## tetragonal La₂AgZn₇ (#115)
DFT (r2SCAN) results
interband contribution to ε_2 at 0.5 eV: 97
interband contribution to ε_2 at 0.75 eV: 52
interband contribution to ε_2 at 1 eV: 37
interband contribution to ε_2 at 1.25 eV: 27
interband contribution to ε_2 at 1.5 eV: 21
interband contribution to ε_2 at 2 eV: 14

## monoclinic La₂AuGe (#11)
DFT (r2SCAN) results
principal component of the electric field gradient at the germanium site: -4.45 ×10²¹ V/m²
η_Q(Ge): 0.38
absolute value of eQV_zz/h at the germanium nucleus: 21.1 MHz
max. NQR freq. (Ge): 3.47 MHz

## murdochite-type Ni₆MnO₈
r²SCAN+U results
mean on-site force constant Φ_ii of Ni: 200 N/m
mean on-site force constant Φ_ii of Mn: 496 N/m
mean on-site force constant Φ_ii of O: 200 N/m

## Ti₂N/SiGe (110) contact
r²SCAN with HSE06 band edges results
remark: this method failed its lab check
n-type Schottky barrier height: 0.55 eV
p-type Schottky barrier height: 0.48 eV

## Ca4CeN4 (C2/m), at 600 K
DFT (r2SCAN) results
phonon frequency at which cumulative κ_lat reaches 50% of the total: 64 cm-1
phonon frequency at which cumulative κ_lat reaches 90% of the total: 219 cm-1

## rhombohedral V₂Nb₅ (#166)
MACE-MPA-0 (machine-learned potential) results
formation energy from the elements: 0.05 eV/atom

## hexagonal Mg₄RuIrGe₂ (#187)
DFT (r2SCAN) results
superconducting gap Δ: 0.28 meV
relative spread of SC gap values: 140 %
λ_L: 49 nm
coherence length ξ: 260 nm
γ (with electron-phonon mass enhancement): 16 mJ/(K² mol of formula units)
DOS at E_F summed over both spin channels: 0.55 per eV per atom

## monoclinic TiTa₄Mo (#12)
DFT (r2SCAN) results
C46: -6.1 GPa

## Ta5Ge3 (I4/mcm)
DFT (r2SCAN) results
bandwidth of hyperbolic dispersion: 0.00 eV
metric chroma (C*): 3
lightness in CIE L*a*b* colour space: 78
red–green coordinate a*: 1
b* value: 3
smallest eigenvalue of the plasma frequency tensor: 2.32 eV

## Zr4Se3S (I4mm)
optB88-vdW results
remark: doubtful: it includes the strain energy of another functional's geometry
ΔE_mix vs. P4/nmm ZrS and P4/nmm ZrSe: 14.14 meV atom⁻¹

## orthorhombic NdMnB₄ (#55)
DFT (r2SCAN) results
atomic volume: 10.5 Å^3/atom

## monoclinic Mg₃PdO₂(BO₃)₂ (#12)
DFT (r2SCAN) results
principal component of the electric field gradient at the boron site: 2.75 ×10²¹ V/m²
η_Q(B): 0.57
absolute value of eQV_zz/h at the boron nucleus: 2.70 MHz
max. NQR freq. (B): 1.42 MHz